Simulation summary

MgAl2Se4 in R-3m, no. 166 was studied in r²SCAN+rVV10, where its combined compliance S11 + S12 (0 K) equals 8.09 1/TPa, its s13(0 K) equals -2.21 1/TPa and its s33(0 K) equals 23.7 1/TPa.